{"compound": "zinc manganite", "space_group": "I41/amd", "system": "V_O^× center, O-rich conditions", "method": "r2SCAN+U", "total moment difference (final − initial) [μB]": 0.0}
{"compound": "PbSn3Te4", "space_group": "Pm-3m", "system": "V_Te^× center, Wyck. 1b, frac. coords. 0.5 0.5 0.5, Te-rich environment", "method": "r2SCAN+rVV10", "total moment difference (final − initial) [μB]": 0.0}